{"formula": "Mg3RhCu2", "sg": "P4/mmm", "xc": "r2SCAN meta-GGA", "N_4d(EF) of Rh in states/(eV·Rh atom)": 0.36, "N_3d(EF) of Cu in states/(eV·Cu atom)": 0.063}
{"formula": "hexagonal Cu3P", "sg": "P63cm, #185", "xc": "r2SCAN meta-GGA", "N_3d(EF) of Cu in states/(eV·Cu atom)": 0.031, "N_3p(EF) of P in states/(eV·P atom)": 0.13}
{"formula": "orthorhombic Ca3YB24", "sg": "Cmmm, #65", "xc": "r2SCAN meta-GGA", "N_3d(EF) of Ca in states/(eV·Ca atom)": 0.10, "N_4d(EF) of Y in states/(eV·Y atom)": 0.38, "N_2p(EF) of B in states/(eV·B atom)": 0.030}
{"formula": "hexagonal Y3IrPt2In3", "sg": "P-62m, #189", "xc": "r2SCAN meta-GGA", "N_4d(EF) of Y in states/(eV·Y atom)": 0.99, "N_5d(EF) of Ir in states/(eV·Ir atom)": 0.48, "N_5d(EF) of Pt in states/(eV·Pt atom)": 0.19, "N_5s(EF) of In in states/(eV·In atom)": 0.034, "N_5p(EF) of In in states/(eV·In atom)": 0.63}
{"formula": "SrCu4BiP2", "sg": "P4/mmm", "xc": "r2SCAN meta-GGA", "N_4d(EF) of Sr in states/(eV·Sr atom)": 0.12, "N_3d(EF) of Cu in states/(eV·Cu atom)": 0.14, "N_6s(EF) of Bi in states/(eV·Bi atom)": 0.025, "N_6p(EF) of Bi in states/(eV·Bi atom)": 0.63, "N_3p(EF) of P in states/(eV·P atom)": 0.41}
{"formula": "tetragonal CaNiGa", "sg": "P4/nmm, #129", "xc": "r2SCAN meta-GGA", "N_3d(EF) of Ca in states/(eV·Ca atom)": 0.51, "N_3d(EF) of Ni in states/(eV·Ni atom)": 0.75, "N_4s(EF) of Ga in states/(eV·Ga atom)": 0.032, "N_4p(EF) of Ga in states/(eV·Ga atom)": 0.67}
{"formula": "Pb", "sg": "Im-3m", "xc": "r2SCAN meta-GGA", "N_6s(EF) of Pb in states/(eV·Pb atom)": 0.053, "N_6p(EF) of Pb in states/(eV·Pb atom)": 0.51}
{"formula": "Mg3Ni2Si", "sg": "Fd-3m", "xc": "r2SCAN meta-GGA", "N_3d(EF) of Ni in states/(eV·Ni atom)": 0.52, "N_3p(EF) of Si in states/(eV·Si atom)": 0.48}
{"formula": "HfZr2AuN", "sg": "P4/mmm", "xc": "r2SCAN meta-GGA", "N_5d(EF) of Hf in states/(eV·Hf atom)": 0.75, "N_4d(EF) of Zr in states/(eV·Zr atom)": 0.80, "N_5d(EF) of Au in states/(eV·Au atom)": 0.16, "N_2p(EF) of N in states/(eV·N atom)": 0.052}
{"formula": "cubic LaMgIr4", "sg": "F-43m, #216", "xc": "r2SCAN meta-GGA", "N_5d(EF) of La in states/(eV·La atom)": 0.55, "N_4f(EF) of La in states/(eV·La atom)": 0.076, "N_5d(EF) of Ir in states/(eV·Ir atom)": 1.43}
{"formula": "trigonal Mg2Ti", "sg": "P-3m1, #164", "xc": "r2SCAN meta-GGA", "N_3d(EF) of Ti in states/(eV·Ti atom)": 0.89}
{"formula": "tetragonal Hf2ZrSi2", "sg": "P4/mbm, #127", "xc": "r2SCAN meta-GGA", "N_5d(EF) of Hf in states/(eV·Hf atom)": 0.81, "N_4d(EF) of Zr in states/(eV·Zr atom)": 1.12, "N_3p(EF) of Si in states/(eV·Si atom)": 0.16}
{"formula": "rhombohedral Zr2WAl3", "sg": "R-3m, #166", "xc": "r2SCAN meta-GGA", "N_4d(EF) of Zr in states/(eV·Zr atom)": 1.23, "N_5d(EF) of W in states/(eV·W atom)": 0.76, "N_3p(EF) of Al in states/(eV·Al atom)": 0.17}
{"formula": "tetragonal CaLa2Ag2", "sg": "P4/mbm, #127", "xc": "r2SCAN meta-GGA", "N_3d(EF) of Ca in states/(eV·Ca atom)": 0.81, "N_5d(EF) of La in states/(eV·La atom)": 2.06, "N_4f(EF) of La in states/(eV·La atom)": 0.19, "N_4d(EF) of Ag in states/(eV·Ag atom)": 0.053}
{"formula": "orthorhombic Sc2GaGe", "sg": "Amm2, #38", "xc": "r2SCAN meta-GGA", "N_3d(EF) of Sc in states/(eV·Sc atom)": 0.94, "N_4s(EF) of Ga in states/(eV·Ga atom)": 0.011, "N_4p(EF) of Ga in states/(eV·Ga atom)": 0.28, "N_4s(EF) of Ge in states/(eV·Ge atom)": 0.007, "N_4p(EF) of Ge in states/(eV·Ge atom)": 0.16}
{"formula": "Ca8AsP5", "sg": "I-4", "xc": "r2SCAN meta-GGA", "N_3d(EF) of Ca in states/(eV·Ca atom)": 0.28, "N_4s(EF) of As in states/(eV·As atom)": 0.005, "N_4p(EF) of As in states/(eV·As atom)": 1.78, "N_3p(EF) of P in states/(eV·P atom)": 1.30}